Simulation summary

1. MoTi2SiC4 (P3m1): TM unit cell volume 98.04 Å³, number of formula units Z 1